ordered Sc2Sn0.5Ge0.5C (P-6m2) | r²SCAN (remark: metallic, and in good metals electrons carry most of the heat) | ratio of bulk modulus to shear modulus 1.42 | compressional wave velocity 6.57 km s⁻¹ | transverse sound velocity 3.96 km s⁻¹ | average sound velocity 4.38 km s⁻¹ | Debye temperature 503 K | minimum phonon thermal conductivity 1.2 W/(m·K)
Ag3 Ba2 Mg1 Zn4 (P-4m2) | r²SCAN | width of the hyperbolic frequency range 0.00 eV | average interband contribution to Im(ε) in the 800–2500 nm range 43
Ga2 In1 La2 (Cmmm) | r²SCAN | 5d-projected electron count per La site in the occupied bands 2.1 | EF-referenced center of mass of the occupied La 5d partial DOS -1.58 eV | 4f-projected electron count per La site in the occupied bands 0.1 | EF-referenced center of mass of the occupied La 4f partial DOS -1.15 eV | 5s-projected electron count per In site in the occupied bands 1.1 | EF-referenced center of mass of the occupied In 5s partial DOS -5.42 eV
Ga3 Ti5 Zn1 (P63/mcm) | r²SCAN | maximum local magnetic moment 0.51 Bohr magnetons | μ_0M_s 0.00 T | abs((N_↑ − N_↓)/(N_↑ + N_↓)) at EF 0.00 % | energetic preference for ferromagnetism over the lowest-lying alternative ordering -5 meV per magnetic atom
Al5 As4 N1 (Cm), neutral fluorine interstitial, supercell size: 30 atoms | HSE | theoretical widest DOS gap near the Fermi level EF 1.584 eV | theoretical E_LUMO − E_HOMO 0.000 eV
(100) As1 Cs2 Na1 surface (Cmcm) | r²SCAN+rVV10 | surface energy 0.22 J/m^2
La1 N1 Sc2 Se2 (P-3m1) | MACE-MPA-0 (machine-learned potential) | softest optical mode frequency at q = 0 (negative if unstable) 81.87 cm-1
(0001) Cd1 Mn1 Te2 surface (R3m) | r²SCAN (remark: may be polar) | surface energy 0.59 J/m^2
ScVO3 (Pnma) | r²SCAN+U | conduction-band density-of-states effective mass 10 m₀ | effective density of states in the conduction band at 300 K 8.3e+20 cm⁻³ | spacing of the two lowest conduction bands in the spin channel of the CBM 0.17 eV | hole effective mass 10 m₀ | m*_DOS,h 21 m₀ | valence-band effective DOS at 300 K 2.4e+21 cm⁻³
At2 C1 Lu2 (P-3m1), absolute temperature 300 K | r²SCAN+rVV10 | median mean free path of heat carriers 20 nm | v_median of heat-carrying phonons 1.8 km s⁻¹ | median relaxation time of heat-carrying phonons 12 ps
ordered Mg0.5Zn0.5In2O4 (F-43m), -1.5% [111] uniaxial strain | r²SCANh+SOC | theoretical band-gap energy 3.05 eV
Cu1 Nb1 Te2 (P21/m) | r²SCAN | DOS at EF 0.34 per eV per atom
AlTa2O6 (P42/mnm), gap: HSE06, wavelength: 589, thickness: 500 | r²SCAN with independent particles and HSE06's gap, where absorption reaches 1 per μm (remark: by direct transitions alone, 0.07 eV above the indirect gap) | photon energy at which the absorption coefficient reaches 1 μm⁻¹ 1.55 eV
N1 Sc2 Ti1 Zn1 (P4/mmm) | r²SCAN (remark: metallic, and in good metals electrons carry most of the heat) | ratio of bulk modulus to shear modulus 1.29 | compressional wave velocity 7.59 km s⁻¹ | transverse sound velocity 4.69 km s⁻¹ | average sound velocity 5.17 km s⁻¹ | Debye temperature 615 K | minimum phonon thermal conductivity 1.5 W/(m·K)
Na4CaBi2 (P21/m) | G₀W₀@r²SCAN (with r²SCAN's spin-orbit coupling added) | theoretical direct bandgap Eg,dir (G0W0 with SOC) 0.58 eV | theoretical energy of the minimum direct gap above Eg in G₀W₀ with SO coupling 0.00 eV
Br1 Ge1 Si1 (P-3m1), temperature: 300, bands: hse06, carriers: electrons, doping: 19 | derived from HSE06 and from r²SCAN's bands fitted to HSE06's (with spin-orbit coupling) | theoretical band gap with SOC 1.19 eV
Mo8 Ta1 Ti3 (Immm) | GGA-PBEsol | density of electronic states g(E) within roughly 0.4 eV on either side of the Fermi level 0.754 states/eV per atom
Be1 Hg1 O2 (P1) | r²SCAN+rVV10 | theoretical minimum direct band gap 1.55 eV
ordered Mg0.75Hg0.25Te (P-43m), antisite tellurium on the mercury sublattice | r²SCAN+rVV10 with HSE06 band edges (remark: further charges may be stable) | transition level ε(2+/+) measured from the VBM 0.40 eV | transition level ε(2+/+) measured down from the CBM 1.59 eV | transition level ε(+/0) measured from the VBM 0.71 eV | transition level ε(+/0) measured down from the CBM 1.27 eV | transition level ε(0/2-) measured from the VBM 1.71 eV | transition level ε(0/2-) measured down from the CBM 0.27 eV
Ba2 Bi2 Mn2 O1 (P63/mmc) | r²SCAN | average manganese spin moment with its induced spin polarisation included 4.82 Bohr magnetons
Cl1 O2 Rb1 (Cmcm) | r²SCAN | theoretical band-gap energy 2.87 eV
ε-FeSi (P213), Ir substituting for Si, 25% Ir | revPBE0 (remark: doubtful: the moment doesn't fit the electron count, so bands are partly filled on this k-mesh) | theoretical E_LUMO − E_HOMO 0.000 eV | total magnetization of the cell 9.667 Bohr magnetons | maximum site-projected spin moment 2.629 Bohr magnetons
Al10 Fe2 Y1 (Cmcm) | r²SCAN | second-order elastic constant C11 209 GPa | second-order elastic constant C12 48.9 GPa | second-order elastic constant C13 47.2 GPa | second-order elastic constant C22 234 GPa | second-order elastic constant C23 44.2 GPa | second-order elastic constant C33 200 GPa
β-Ga2O3 (C2/m), vacancy-indium pair (Va_Ga–In_Ga) | r²SCAN (remark: In_Ga–v_Ga(+1) can rearrange into a lower defect; In_Ga–v_Ga can rearrange into a lower defect; the host may rearrange around In_Ga–v_Ga(+1)) | transition level ε(+/0) measured from the VBM -0.06 eV
Ge1 Pd5 Ti1 (P4/mmm) | r²SCAN | unscreened Drude plasma energy 2.66 eV | minimum unscreened plasma energy over polarizations 2.54 eV | total solar absorptance of an opaque surface 39 % | VLT (10 nm film) 11 % | width of the hyperbolic frequency range 0.00 eV | average interband contribution to Im(ε) in the 800–2500 nm range 31
ScPd3(110) [Pm-3m]/PrScO3(100) [Pnma] stack | r²SCAN+rVV10 (remark: this method failed a lab check: work of separation) | work of separation (WoS) 2.30 J/m^2
Cu2 Pd2 Pt3 (C2/m) | r²SCAN | orbital-resolved DOS at EF for Pd 4d (eV⁻¹ per Pd atom) 0.99 | orbital-resolved DOS at EF for Pt 5d (eV⁻¹ per Pt atom) 1.22 | orbital-resolved DOS at EF for Cu 3d (eV⁻¹ per Cu atom) 0.27
K2ThRe2N6 (C2/m) | r²SCAN shifted to the HSE06 gap | refractive index at 589 nm nearly normal to the ab plane 2.19 | 589 nm refractive index along an indicatrix axis inclined at 9° to a 2.62 | nb(589 nm) 2.67
Au7 Cu5 Sr1 (Imm2) | r²SCAN | theoretical band-gap energy 0.00 eV
F4 Li1 Tl1 (I41/a) | r²SCAN shifted to the HSE06 gap | n(E ⊥ c) at 589 nm 1.63 | n (E ∥ c, λ = 589 nm) 1.67
CrNb9 (P4/mmm) | r²SCAN | cell volume per atom 17.3 Å3/atom
Rb2ZrCl2I4 (C2/m) | r²SCAN+D3(BJ) | theoretical widest DOS gap near the Fermi level EF 2.314 eV | theoretical E_LUMO − E_HOMO 2.314 eV